First-principles data

Compound	Space group	Functional	Remark	Result
Hf2PbN	P63/mmc	TM	-	cell volume per atom 16.9 A^3/atom
Ba₁₆Ag₁₅Sb₁₅PH	Cm, #8	HSEsol	-	calculated band-gap energy 0.48 eV
sodium molybdenum chloride (NaMoCl₆)	P4₂/m, #84	r2SCAN+U+rVV10 shifted to the HSE06 gap	-	calculated onset energy in excess of the band gap Eg 0.14 eV; photon energy at which the direct absorption coefficient reaches 10 μm⁻¹ 2.14 eV; direct absorption coefficient at 589 nm 6.8 per μm; photovoltaic efficiency limit of a 0.5 μm film from direct optical transitions 20.5 %
Sc₂Mg₂PtAuZn₂	P4̄m2, #115	r²SCAN	-	worst-axis resistivity scaling figure of merit ρ0 × λ 11.4 ×10⁻¹⁶ Ω m²
Pd₆Au₂BP	R3̄, #148	r²SCAN	-	electronic density of states N(EF) with SO coupling 0.30 per eV per atom
Na2Tl3Br5	C2/m	HSE06	-	lattice constant a 15.03 angstrom; b 4.564 angstrom; cell parameter along the c axis 11.43 angstrom; crystallographic density Dx 5.195 g cm⁻³; mean NN distance 3.091 angstrom; interaxial angle β in the conventional cell 120.3 deg
intermetallic Y₂ScIn₉	P4/mmm, #123	r²SCAN	-	Bader volume averaged over Y sites 17.2 Å^3; Bader volume averaged over Sc sites 13.4 Å^3; Bader volume averaged over In sites 26.6 Å^3
InGaB₂P₄	Amm2, #38	HSE06	without LO-TO splitting	top zone-centre optical mode 685 cm-1